## BaSrHfTiO6 [F-43m]
GGA-PBEsol results
volume of the unit cell: 525.0 Å³
number of formula units Z: 4

## ZrMoZn4 [F-43m]
rMS-RPBEl results
volume of the unit cell (Z = 4): 360.3 Å³